## Ba3Cu2O5 in Immm, (010) surface, 4.0 Å film
HSE06 results
calculated band gap: 0.47 eV

## AcOH in R3̄m, No. 166
RS-DDH results
calculated band gap: 5.13 eV

## CrMn₅O₈ in C2/m, No. 12
HSE06 results
calculated band gap: 2.52 eV

## CdK₃B₅O₁₀ in P2₁/c, No. 14, on the r2SCAN structure
r2SCAN0 results
calculated band gap: 6.72 eV